Task: estimate the r2SCAN+rVV10 with HSE06 band edges result for the MoSi2(001) (I4/mmm)/SiO2(01-11) (P3_221) contact (remark: this method failed a lab check: a barrier's change between two metals on one substrate).
Answer: n-type barrier height 3.28 eV and p-type barrier height 4.58 eV

Q: What does r2SCAN+rVV10 give for ThNi2(10-11) (P6/mmm) on an As2Te3(100) (C2/m) substrate?
A: The shortest distance across the interface is 2.41 angstrom and the dipole-induced potential shift at the interface is -1.15 eV.

Q: What does PET-OMat-S (machine-learned potential) give for cubic ZnHgYLa (space group F-43m, cubic)?
A: The V/N is 26.7 Å3/atom.

Q: What does r2SCAN with HSE06 band edges give for interstitial Sc (Sc_i) in scheelite scandium vanadate?
A: The zero-phonon energy for hole capture at a centre of charge +2 is 2.00 eV, the dFC (hole capture, initial charge state +2) is 0.85 eV, the mean energy of the phonons coupled to hole capture by a centre of charge +2 is 71 meV, the lower bound on the electron–phonon coupling strength (Huang–Rhys S) for hole capture at defect charge +2 is 12.0 and the Eem (radiative h⁺ capture, initial charge +2) is 1.15 eV.